First-principles data

crystal  space group  system  method  remark  result
Sr2Ga3Al  Cm  -  PBEsol  -  formation enthalpy -0.46 eV atom⁻¹
NiRh2  Pnma  -  r2SCAN  -  formation enthalpy 0.04 eV atom⁻¹
beta-silicon nitride  -  O–P defect pair (O_N–P_Si)  r2SCAN  some electrons of O_N–P_Si(-4) may be the host's own; O_N–P_Si(-4) may not be converged; the host may rearrange around O_N(-1); some electrons of P_Si(-3) may be the host's own  binding energy E_b (O_N′ + P_Si′′′ -> (O_N–P_Si)′′′′, isolated defects minus complex) 1.11 eV
CGe2Si5  P3m1  under +0.75% shear between [11-20] and [1-100]  MACE-MPA-0 (machine-learned potential)  -  lowest zone-centre optic mode frequency (negative when imaginary) 73.37 cm⁻¹
SnTe (tin(II) telluride)  Pnma  conduction-band electrons  HSE06 with spin–orbit coupling  -  maximum power factor divided by relaxation time at 600 K 36 ×10¹⁰ W/(m K² s); maximum power factor divided by relaxation time at 900 K 63 ×10¹⁰ W/(m K² s)
Zn7Al  Fm-3m  -  r2SCAN  elastically unstable  crystal density 6.90 g/cm^3
Ti2Pt3  C2/m  -  PBEsol  -  lowest zone-centre optic mode frequency (negative when imaginary) 100.6 cm⁻¹
Fe2SeS3  Pm  -  r2SCAN  -  E(VB) − E(VB−1) 0.14 eV
MgAl2Si2  P-3m1  -  HSE06 with spin–orbit coupling  -  undoped thermopower S at 300 K with relaxation time inversely proportional to the DOS -20 μV/K; undoped thermopower S at 600 K with relaxation time inversely proportional to the DOS -27 μV/K; undoped thermopower S at 900 K with relaxation time inversely proportional to the DOS -32 μV/K
Pd4Pt  R-3m  -  r2SCAN  -  average Bader charge of Pd 0.03 e; average Bader charge of Pt -0.11 e
Pt2InGe  Pmmn  -  r2SCAN  -  elastic constant C44 64.4 GPa; elastic constant C55 6.7 GPa; elastic constant C66 67.2 GPa
Ti3Nb2Al2C3  R-3m  neutral Ti on the Al site (Ti_Al), 40 atoms per supercell  v2-sregTM  -  average DOS within approximately ±0.4 eV of the Fermi level 0.427 states/eV per atom